r2SCAN gives Fe5VTi4 [No. 123] a magnetic moment per atom of 0.27 Bohr magnetons per atom.

PBEsol predicts that ThCaH4 [No. 123] has a magnetic moment per atom of 0.00 Bohr magnetons per atom.